Computed values

diamond cubic Si (space group Fd-3m), As on Si's site next to interstitial Si; r²SCAN; metastable (3+/2+) CTL above the VBM -0.01 eV; metastable (2+/1+) CTL above the VBM -0.06 eV
monoclinic ZrO2 (space group P21/c), C on O's site next to Ta on Zr's site; HSE06; metastable (3+/2+) CTL above the VBM 2.61 eV; metastable (3+/2+) CTL below the CBM 2.59 eV; metastable (2+/1+) CTL above the VBM 2.71 eV; metastable (2+/1+) CTL below the CBM 2.50 eV; metastable (1+/0) CTL above the VBM 2.81 eV; metastable (1+/0) CTL below the CBM 2.40 eV
zircon-type ZrSiO4, P_Si-N_O; HSE06 (remark: the host may rearrange around N_O–P_Si(+3)); metastable (4+/3+) CTL above the VBM 0.42 eV; metastable (4+/3+) CTL below the CBM 6.03 eV
HfSiO4 (space group No. 141), V_Hf-Si_Hf; PBE0; metastable (2-/3-) CTL above the VBM 2.32 eV
beta-Si3N4 (space group No. 176), H_i-O_N; r²SCAN; metastable (1-/2-) CTL above the VBM 4.25 eV; metastable (2-/3-) CTL above the VBM 4.85 eV
sinoite (Si2N2O), O_N-O_N; r²SCAN (remark: the host may rearrange around O_N–O_N(0)); metastable (1+/0) CTL above the VBM 2.11 eV
HfZrO4 (space group Pc), vacancy of Hf next to interstitial H, an ordered alloy; HSE06; metastable (1-/2-) CTL above the VBM 1.97 eV; metastable (1-/2-) CTL below the CBM 3.62 eV; metastable (2-/3-) CTL above the VBM 1.33 eV; metastable (2-/3-) CTL below the CBM 4.25 eV
4H-SiC (space group No. 186), O_i-O_i; HSE06 (remark: O_i–O_i(+2) can rearrange into a lower defect); metastable (2+/1+) CTL above the VBM 0.73 eV; metastable (2+/1+) CTL below the CBM 2.41 eV
hexagonal La2O3 (space group P-3m1), Si on La's site next to Zr on La's site; HSE06 (remark: the host may rearrange around Si_La–Zr_La(-2)); metastable (1-/2-) CTL above the VBM 4.68 eV; metastable (1-/2-) CTL below the CBM 0.63 eV
α-quartz GeO2 (space group P3121), Si on Ge's site next to a vacancy of Ge; r²SCAN (remark: the host may rearrange around Si_Ge–v_Ge(-2); Si_Ge–v_Ge can rearrange into a lower defect); metastable (1-/2-) CTL above the VBM 2.61 eV; metastable (2-/3-) CTL above the VBM 3.98 eV
cubic GaSb, V_Sb-Te_Sb; HSE06 (remark: Te_Sb–v_Sb can rearrange into a lower defect); metastable (1-/2-) CTL above the VBM 0.52 eV; metastable (1-/2-) CTL below the CBM 0.23 eV
α-SnO (space group No. 129), V_O center; HSE06; metastable (2+/1+) CTL above the VBM 0.35 eV; metastable (2+/1+) CTL below the CBM 0.26 eV; metastable (1+/0) CTL above the VBM 0.20 eV; metastable (1+/0) CTL below the CBM 0.41 eV
c-In2O3, V_In-F_O; HSE06; metastable (0/1-) CTL above the VBM 1.91 eV; metastable (0/1-) CTL below the CBM 0.69 eV; metastable (1-/2-) CTL above the VBM 1.63 eV; metastable (1-/2-) CTL below the CBM 0.97 eV
β-Ga2O3, O_i-Ge_Ga; HSE06; metastable (1+/0) CTL above the VBM 2.97 eV; metastable (1+/0) CTL below the CBM 1.22 eV; metastable (0/1-) CTL above the VBM 2.40 eV; metastable (0/1-) CTL below the CBM 1.78 eV
wurtzite GaN, Li_Ga-As_N; r²SCAN (remark: As_N–Li_Ga(+4) can rearrange into a lower defect; As_N–Li_Ga(+4) may not be converged; As_N–Li_Ga can rearrange into a lower defect; a lower state of As_N–Li_Ga(+4) may be missing); metastable (4+/3+) CTL above the VBM -0.18 eV
rutile SnO2 (space group No. 136), Zn_Sn-Zn_Sn; HSE06 (remark: the host may rearrange around Zn_Sn–Zn_Sn(+2)); metastable (2+/1+) CTL above the VBM 0.28 eV; metastable (2+/1+) CTL below the CBM 2.57 eV